According to DFT-PBEsol, Cd₅ZnS₂Te₄ (space group P3m1) has a volume of the unit cell (Z = 1) of 358.0 Å³.